Calculated properties

When Au (Fm-3m) is measured, the standard entropy is 47.4 J/(mol K) (fcc, 298.15 K).
Task: estimate the PBEsol, harmonic result for cubic gold (Au) (Fm-3m).
Answer: vibrational entropy at 298 K (PBEsol) 48.2 J/(mol K)